r2SCAN+rVV10 predicts that cubic Co<sub>2</sub>TiGa (No. 225) (remark: in its own antiferromagnetic order) has a total spin moment per formula unit of 0.00 μB. r2SCAN+rVV10 gives orthorhombic CsMgHfF<sub>7</sub> (No. 63) a total spin moment of 0.00 μB per formula unit. DFT-r2SCAN predicts that BeAl2O4 (Pnma) has a net moment of 0.00 μB per formula unit. DFT-r2SCAN gives MoNiSi (Pnma) a total spin moment of 0.00 μB/formula unit. HSEsol predicts that rhombohedral MgCdTeSe (No. 160) has a net magnetic moment per formula unit of 0.00 μB. DFT-r2SCAN gives Rb2NiBi2 (Cmcm) a magnetic moment of 0.06 μB/formula unit. DFT-r2SCAN gives Nb5V2 (I4/mmm) a total spin moment per formula unit of 0.00 μB. DFT-r2SCAN predicts that rhombohedral MgMo<sub>3</sub>N<sub>4</sub> (No. 166) has a magnetic moment of 0.00 μB per formula unit.